First-principles data

DFT (r2SCAN) predicts that ordered TiGe₀.₁₂₅Si₀.₈₇₅ (space group P1̄, no. 2) has an energy released upon reaction with solid Ni of 1.03 eV per Ni atom and a weight gain in the first step of nickel uptake of 63.0 %.